r2SCAN run on Mg3WO6 (#148) finished: K/G = 2.00, compressional wave velocity = 6.73 km s⁻¹, transverse elastic wave velocity vt = 3.68 km s⁻¹, average elastic wave velocity vm = 4.11 km s⁻¹, Debye characteristic temperature = 552 K, κL,min = 1.6 W/mK
r2SCAN+rVV10 run on Tl4As (P4/nbm) finished: real part of the relative permittivity at 633 nm = -3.7, imaginary part of the dielectric constant at a wavelength of 633 nm = 26
r2SCAN run on BaSr4Au2 (#11) finished: shortest Sr–Au distance = 3.08 Å, shortest Ba–Au distance = 3.22 Å
r2SCAN run on LaMgAl (#194) finished: real part of the relative permittivity at 633 nm = 3.8, imaginary part of the dielectric constant at a wavelength of 633 nm = 29